Task: estimate the r2SCAN result for the niobium boride Nb2B (R-3m, rhombohedral).
Answer: cell volume (hexagonal axes) 256.6 Å³ and number of formula units Z 6